Calculations on the Sr2PdO3(001)/Mg2NF(101) interface with r2SCAN+rVV10 yield an ideal work of separation of 1.00 J m-2, a shortest interfacial contact distance of 2.02 angstrom and an interfacial dipole shift of -0.81 eV.

With r2SCAN+rVV10, we obtain for the barium peroxide (001)/barium stannate (100) interface an ideal work of separation of 0.716 J m-2, a shortest interfacial contact distance of 2.50 angstrom and an interfacial dipole shift of -0.769 eV.

With r2SCAN+rVV10, we obtain for the rubidium iodate (11-20)/aluminum arsenide (110) interface an ideal work of separation of 0.70 J m-2, a shortest interfacial contact distance of 1.84 angstrom and an interfacial dipole shift of -1.80 eV.

Calculations on Sn(100) on Si-ended Mo3Si(110) (A15 structure) with r2SCAN+rVV10 yield an ideal work of separation of 1.50 J m-2, a wetting angle of 0 deg and a separation between the metal and substrate slabs of 1.96 angstrom.

Calculations on the monoclinic HZO(001) [ferroelectric hafnia (100)]/zinc thiogallate (100) interface, coincidence cell 2 with r2SCAN+rVV10 yield an ideal work of separation of 1.36 J m-2, a shortest interfacial contact distance of 1.84 angstrom and an interfacial dipole shift of -0.899 eV.

With r2SCAN+rVV10, we obtain for the vanadium(110)/CsS(101) interface (remark: this method failed a lab check: work of separation) an ideal work of separation of 2.67 J m-2.

Calculations on the palladium diarsenide (100)/silver zinc tin sulfide (001) interface with r2SCAN+rVV10 (remark: this method failed a lab check: work of separation) yield an ideal work of separation of 0.621 J m-2.

With r2SCAN+rVV10, we obtain for the potassium magnesium fluoride (100)/cesium hydride (100) interface an ideal work of separation of 0.766 J m-2, a shortest interfacial contact distance of 1.93 angstrom and an interfacial dipole shift of 1.41 eV.

Calculations on the magnesium stannide (111)/tungsten diselenide (0001) interface with r2SCAN+rVV10 yield an ideal work of separation of 0.365 J m-2, a shortest interfacial contact distance of 2.88 angstrom and an interfacial dipole shift of -0.390 eV.

With r2SCAN+rVV10, we obtain for F-43m SiGe(110) on I41/amd Mg2NF(101) an ideal work of separation of 0.836 J m-2, a shortest interfacial contact distance of 1.77 angstrom and an interfacial dipole shift of 2.16 eV.

Calculations on the ditungsten carbide (101)/magnesium iodide (0001) interface with r2SCAN+rVV10 (remark: this method failed a lab check: work of separation) yield an ideal work of separation of 0.53 J m-2.

Calculations on the scandium fluoride (100)/monoclinic alumina(100) interface with r2SCAN+rVV10 yield an ideal work of separation of 0.485 J m-2, a shortest interfacial contact distance of 1.87 angstrom and an interfacial dipole shift of -0.822 eV.